hexagonal LuCuSi (space group P63/mmc, hexagonal) was studied in GGA-PBEsol, where its cell volume V (6 atoms) equals 101.3 Å³ and its volume per atom equals 16.89 Å³. tetragonal TiAs (space group P4/nmm, tetragonal) was studied in PET-MAD-S 1.6 (machine-learned potential) (remark: doubtful), where its cell volume V (Z = 2) equals 69.41 Å³ and its volume per atom equals 17.35 Å³.